First-principles data

MACE-MPA-0 (machine-learned potential) gives tetragonal TlS (I4/mcm) a conventional cell volume of 450.3 Å³, a number of atoms in the cell of 16 and a volume per atom of 28.14 Å³.
PBE predicts that orthorhombic Hg2PdZn (Pmm2) has a conventional cell volume (Z = 1) of 74.87 Å³.
PET-MAD-S 1.6 (machine-learned potential) predicts that tetragonal Al2NiRu (P4/mmm) has a conventional cell volume of 50.42 Å³ and a number of atoms in the cell of 4.
r²SCAN predicts that orthorhombic B4Ir2Os2SrTh (F222) has a conventional cell volume of 609.2 Å³ and a number of formula units Z of 4.
PET-OMat-S (machine-learned potential) gives TaNb2P3 (Imm2) a conventional cell volume of 385.9 Å³ and a number of formula units Z of 4.
rVV10 predicts that orthorhombic CuIO (Pna21) has a conventional cell volume (48 atoms) of 1214 Å³.
vdW-DF3-opt2 predicts that monoclinic GePbS2 (P21/m) has a conventional cell volume of 188.2 Å³ and a number of formula units Z of 2.
MACE-MPA-0 (machine-learned potential) gives monoclinic GaLaSe2 (P21) a conventional cell volume (8 atoms) of 204.4 Å³ and a volume per atom of 25.55 Å³.
HSE12s+SOC gives BaSrCuAs2 (Cmc21) (remark: doubtful: this method may have relaxed the cell to another structure than the given one) a conventional cell volume of 583.4 Å³ and a number of atoms in the cell of 20.
optB86b-vdW predicts that rhombohedral P2Se6Sn (R3) has a conventional cell volume (hexagonal axes) of 695.0 Å³ and a number of atoms in the cell of 27.
PBEsol gives trigonal Cd3SSeTe (P3m1) a conventional cell volume (6 atoms) of 172.2 Å³.
PBEsol gives cubic AlCu (Pm-3m) a conventional cell volume (2 atoms) of 26.01 Å³ and a volume per atom of 13.01 Å³.
GFN1-xTB (tight binding) predicts that rhombohedral AsGa7N6 (R3m) has a conventional cell volume (hexagonal axes, Z = 3) of 603.8 Å³.
PBEsol predicts that tetragonal O8ScV2Y (I-4) has a conventional cell volume (Z = 2) of 262.7 Å³.
rev-vdW-DF2 predicts that NbPt3Se6Te2 (P3m1) has a conventional cell volume of 269.2 Å³ and a number of formula units Z of 1.
r2SCAN+rVV10 gives triclinic ClGdI8O23Sn (P1) a conventional cell volume (Z = 1) of 557.3 Å³.